Simulation summary

We ran r2SCAN with HSE06 band edges on a Se-on-S antisite defect in Mg2Zn3SeS4 (space group I-4m2) (4f site at (0, 0.5, 0.05), at the chemical potential limit giving the lowest defect formation energy) and found that its defect formation energy with E_F halfway between the VBM and CBM is 0.01 eV.
We ran r²SCAN on V3WIr4 (space group Cmmm) and found that its logarithmic derivative of the magnetic moment with respect to volume is 9.12 and its bulk modulus B is 305 GPa.